Computed values

orthorhombic Ag₄AuZn₈ (space group No. 25) / r2SCAN / volume of the conventional unit cell (Z = 1): 202.3 Å³
rhombohedral RbLi₂InCl₆ (space group No. 148) / r2SCAN+rVV10 / volume of the conventional unit cell (hexagonal axes): 816.6 Å³ / number of atoms in the cell: 30
Pd13Ni2 (space group P-1) / r2SCAN / volume of the conventional unit cell: 218.0 Å³ / number of formula units Z: 1
cubic MgYAuCu (space group No. 216) / LAK / unit cell volume (16 atoms): 322.8 Å³
Cd2HgS2Te (space group P3m1) / PBEsol / cell volume: 166.4 Å³ / number of atoms in the cell: 6
crednerite CuMnO₂ / r2SCAN+D3 / unit-cell volume: 90.48 Å³ / number of atoms in the cell: 8
double antiperovskite Li₆OSI₂ / PBEsol+D3(BJ) / cell volume (40 atoms): 635.3 Å³
Nb4HgAlC2 (space group Amm2) / PET-OMat-S (machine-learned potential) / cell volume V: 247.3 Å³ / number of atoms in the cell: 16
Sn3SSe2 (space group C2/c) / PET-OMat-S (machine-learned potential) / volume of the unit cell (24 atoms): 644.3 Å³
trigonal CdPbSSe (space group No. 156) / PET-OMAD-S+D3(BJ) (machine-learned potential) / unit cell volume (4 atoms): 121.4 Å³
tetragonal Ag₂CdSiTe₄ (space group No. 121) / r2SCAN / unit-cell volume: 504.4 Å³ / number of formula units Z: 2
SnP2O6 (space group Cc) / r2SCAN / volume of the unit cell (36 atoms): 612.7 Å³ / volume per atom: 17.02 Å³